DFT results

Crystal, Space group, Theory, Result
hexagonal NaGaSiO4, P63, r2SCAN meta-GGA, unit cell volume 543.1 Å³; number of atoms in the cell 42
cubic Si7C, P-43m, r2SCAN meta-GGA, unit cell volume (Z = 1) 138.4 Å³
Cu2CdSiS2Te2, C2, BEEF-vdW, unit cell volume (Z = 2) 390.1 Å³; volume per atom 24.38 Å³
hexagonal In3NP2, P63mc, PET-MAD-S 1.6 (machine-learned potential), volume of the unit cell (Z = 2) 264.6 Å³
orthorhombic Cs4U2V2O13, Pmmn, r2SCAN meta-GGA, volume of the conventional unit cell 829.9 Å³; number of formula units Z 2
Mg2CoGa3, Cmcm, r2SCAN meta-GGA, unit-cell volume (Z = 4) 375.4 Å³
orthorhombic TiNiGe, Pnma, r2SCAN meta-GGA, volume of the unit cell 164.7 Å³; number of formula units Z 4
trigonal Mg2Mn2Nb2O9, P-3c1, HSE06 hybrid DFT, unit cell volume (Z = 2) 336.0 Å³